DFT results

Within r2SCAN, TiCoRhZn in #216 is found to have a largest spin moment within a sphere of 0.89 μB.
Within r²SCAN+rVV10, Ru2Re(NH3)10Cl10 in #12 is found to have a largest spin moment within a sphere of 1.80 μB.
Within r2SCAN, AmBO3 in #62 is found to have a largest spin moment within a sphere of 5.52 μB and a best other order less best altermagnet of -11 meV per magnetic atom.
Within r²SCAN+U, NaAgCuF6 in #102 is found to have a largest spin moment within a sphere of 1.15 μB, a mean spin splitting in the top 1 eV of filled states of 0.058 eV, a mean spin splitting in the bottom 1 eV of empty states of 0.075 eV and a best other order less best altermagnet of 3.0 meV per magnetic atom.